crystal, space group, system, theory, remark, result
tetragonal Co₃Al₂, "P4/mmm, #123", +1.5% biaxial strain in the (001) plane, rSCAN, -, electronic DOS in a window of about ±0.2 eV centered on the Fermi energy 0.582 states/eV per atom; DOS spin polarization near E_F -25.93 %; maximum local spin moment 2.067 μB
tetragonal Ga₂Al₃As₃Sb₂ (100), "I4̄m2, #119", 8.3 Å film, HSE06 hybrid DFT, -, computed band gap E_g 1.34 eV
monoclinic Zn₃NCl₂I, "Pm, #6", -, DFT (PBEsol), -, softest optical mode frequency at q = 0 (negative if unstable) 56.10 cm-1; direction-averaged optical dielectric constant 4.768; directionally averaged long-wavelength refractive index 2.184
VGe₂/GaSb(110) interface, -, -, r²SCAN with HSE06 band edges, this method failed its lab check, n-type SBH 0.34 eV; p-type SBH 0.20 eV
NaBO2, I-42d, -, HSE12s, -, computed band gap E_g 8.56 eV
tetragonal MnAl, "P4/mmm, #123", -, HSE06 hybrid DFT, doubtful, softest optical mode frequency at q = 0 (negative if unstable) 280.0 cm-1
cubic Ca₃PI₃ (110), "I4₁32, #214", half a layer of Ca₂I₄ termination above PI₃, r²SCAN+rVV10, -, displacement of surface calcium atoms away from the middle of the slab -0.34 angstrom
Zr2RuPtBi2, I-42d, -, r2SCAN meta-GGA, -, maximum thickness-shear electromechanical coupling coefficient k² 3.7 %; maximum effective transverse piezoelectric stress constant of a clamped thin film 0.95 C/m2; maximum piezoelectric energy-harvesting figure of merit (FOM) 3.7 GPa
tetragonal Mg₂Rh₅CuSi₂, "P4/mbm, #127", -, r2SCAN meta-GGA, -, Im ε_inter at ħω = 3 eV 11; Im ε_inter at ħω = 5 eV 6.8
LaHo3S6, P21/m, -, r2SCAN meta-GGA, -, bulk modulus 78 GPa
hexagonal ErRhSn, "P6̄2m, #189", -, r2SCAN meta-GGA, -, average on-site force constant of Er 102 N/m; average on-site force constant of Rh 98 N/m; average on-site force constant of Sn 134 N/m
BaPd(111) grown on MgS(100), -, -, r²SCAN+rVV10, this method failed a lab check: work of separation, W_sep 0.569 J m⁻²